Ga2MgSiN4 in Pmm2 was studied in PET-MAD-S 1.6 (machine-learned potential), where its volume of the conventional unit cell equals 88.64 Å³ and its number of formula units Z equals 1.
Within r2SCAN, AlAgPd2 in P4/mmm is found to have a conventional cell volume of 60.24 Å³, a number of formula units Z of 1 and a volume per atom of 15.06 Å³.